At the PET-OMat-S (machine-learned potential) level, ZnHgS2 [P-4m2] shows an energy of mixing from ZnS and HgS in the F-43m structure of 18.79 meV/atom.